DFT results

compound  symmetry  theory  result
AlGa4Sb5  Cm  PET-OMat-S (machine-learned potential)  volume of the conventional unit cell 601.2 Å³; number of atoms in the cell 20
NaBO2  No. 167  hybrid DFT (HSE06)  volume of the conventional unit cell (hexagonal axes) 794.9 Å³; number of formula units Z 18; volume per atom 11.04 Å³